{"compound": "Li3Y4MgSn4Bi4", "space_group": "Amm2", "method": "r2SCAN+rVV10", "intermediate principal plasma energy normalized to the largest": 0.94, "solar absorptance αs (flat surface) [%]": 39, "light transmittance τv of a layer of thickness 10 nm under daylight illumination [%]": 29, "negative of the ratio of the real to the imaginary part of the permittivity at 1550 nm": 0.66, "optical reflectivity at a wavelength of 1550 nm [%]": 78, "1550 nm reflectivity contrast between light polarizations [points]": 17}
{"compound": "tetragonal SrIrFeGe2", "space_group": "I-4m2, no. 119", "method": "PBEsol", "total magnetic moment per atom [μB per atom]": 0.09}
{"compound": "orthorhombic GdY2Cu3In3", "space_group": "Amm2, no. 38", "method": "r2SCAN", "N_5d(EF) of Gd in states/(eV·Gd atom)": 0.59, "N_4f(EF) of Gd in states/(eV·Gd atom)": 0.020, "N_4d(EF) of Y in states/(eV·Y atom)": 0.62, "N_3d(EF) of Cu in states/(eV·Cu atom)": 0.066, "N_5s(EF) of In in states/(eV·In atom)": 0.021, "N_5p(EF) of In in states/(eV·In atom)": 0.31}
{"compound": "Ge19Te42S39 glass", "method": "r2SCAN with HSE06's shift", "remark": "a learned potential made the glass; this method failed a lab check: Tauc gap, between like materials", "theoretical optical band gap Eg from the Tauc plot [eV]": 0.844}
{"compound": "cubic Ba2HfNbO6", "space_group": "Fm-3m, no. 225", "system": "(1 1 0)-oriented surface", "method": "r2SCAN+rVV10", "E_vac − EF [eV]": 2.93}
{"compound": "orthorhombic Ti3O3N2", "space_group": "Cmcm, no. 63", "system": "n-type carriers", "method": "HSE06 + SOC", "absolute Seebeck coefficient S(T = 600 K) at doping level N = 1e+18 cm⁻³ [μV/K]": -670, "absolute Seebeck coefficient S(T = 600 K) at doping level N = 1e+19 cm⁻³ [μV/K]": -472, "absolute Seebeck coefficient S(T = 600 K) at doping level N = 1e+20 cm⁻³ [μV/K]": -279, "absolute Seebeck coefficient S(T = 600 K) at doping level N = 1e+21 cm⁻³ [μV/K]": -114}
{"compound": "monoclinic LiC2O2", "space_group": "C2/m, no. 12", "method": "r2SCAN with HSE06 band edges", "depth of the n-type pinning level below EC [eV]": 1.21}
{"compound": "orthorhombic nickel(II) molybdate", "space_group": "Cmcm, no. 63", "method": "r2SCAN+U", "total magnetic moment per atom [μB per atom]": 0.00}
{"compound": "monoclinic V4O9", "space_group": "C2/m, no. 12", "method": "r2SCAN+U shifted to the HSE06 gap", "refractive index nb at 589 nm": 2.26, "RI at 589 nm (14° from the c axis)": 2.27, "index of refraction at 14° to the a-axis for a wavelength of 589 nm": 2.32}
{"compound": "trigonal LaTiSbO6", "space_group": "P312, no. 149", "method": "r2SCAN", "V/N [Å3/atom]": 13.6}
{"compound": "tetragonal EuScGe", "space_group": "I4/mmm, no. 139", "method": "r2SCAN", "absolute value of eQV_zz/h at the scandium nucleus [MHz]": 17.3, "highest pure quadrupole resonance frequency of scandium [MHz]": 3.69, "EFG Vzz (Ge) [×10²¹ V/m²]": -1.40, "EFG asymmetry (Ge)": 0.00, "absolute value of eQV_zz/h at the germanium nucleus [MHz]": 6.64, "highest pure quadrupole resonance frequency of germanium [MHz]": 1.11}
{"compound": "monoclinic NiInZrSe3", "space_group": "P2_1/m, no. 11", "method": "r2SCAN", "DOS at EF [per eV per atom]": 0.41}